Computed values

When CoPS3 [C2/m, monoclinic] is calculated with optB86b-vdW, the V/N is 17.4 Å³ per atom.
When Ga3AlAs3Sb [R3m] (-2.4% biaxial strain in the (0001) plane) is calculated with GFN1-xTB (tight binding), the V/N is 23.8 Å³ per atom.
We ran SevenNet-0 (machine-learned potential) on HfTiGa2 [P4/mmm, tetragonal] and found that its V/N is 17.0 Å³ per atom.
When Ti5Cd [P2/m, monoclinic] is calculated with DFT-HSE06, the V/N is 17.6 Å³ per atom.